CoCrO4 in Cmcm
functional: PBEsol+DMFT at 600 K
DMFT fractional weight of one magnetic ion species in the states at the poorer gap edge: 7 %
site-averaged persistent magnetic moment μ_Co in DMFT: 2.79 μB